First-principles data

| Formula | Space group | Functional | N(E_F) [per eV per atom] |
|---|---|---|---|
| Co4Cu | I4/m, #87 | r²SCAN | 0.79 |
| AgBiZnO4 | Imma | r²SCAN | 0.085 |
| Zr4SnC3 | P6_3/mmc, #194 | r²SCAN | 0.29 |
| Zr4GeP | P4/mcc, #124 | r²SCAN | 0.34 |
| Sr3LaPt8 | R3m | r²SCAN | 0.88 |
| Y3RuSn3 | C2/m, #12 | r²SCAN | 0.63 |
| Mg2Pt3Zn | Cmmm, #65 | r²SCAN | 0.21 |
| Sc4Si3 | I-43d | r²SCAN | 0.13 |
| Hf2S3 | Cc, #9 | r²SCAN | 0.42 |
| BaCaAgZn | F-43m, #216 | r²SCAN | 0.85 |
| LaFeSn | P4/nmm, #129 | r²SCAN | 0.52 |
| Y2Ni5B4 | C2/m, #12 | r²SCAN | 0.45 |
| Ti3Mo2Pd | P4/mmm, #123 | r²SCAN | 0.96 |
| La2Cu2Sn3 | Cmcm, #63 | r²SCAN | 0.24 |
| La3Ag4Sn4 | Immm, #71 | r²SCAN | 0.25 |
| HfZr3Ni2 | Fmm2, #42 | r²SCAN | 0.85 |
| Fe2Co3Ge | P-3m1, #164 | r²SCAN | 0.17 |
| Hf5CrSb2 | I4/mcm | r²SCAN | 0.60 |
| Y3Co2Cu | P4/mmm, #123 | r²SCAN | 0.51 |
| IrGa | P213 | r²SCAN | 0.32 |
| Cr2B | C2/m | r²SCAN | 0.65 |
| CoIn4 | Im-3m, #229 | r²SCAN | 0.48 |
| BiPdSe | P2_13, #198 | r²SCAN | 0.39 |
| Y3Mn2N6 | I4/mmm | r²SCAN | 0.25 |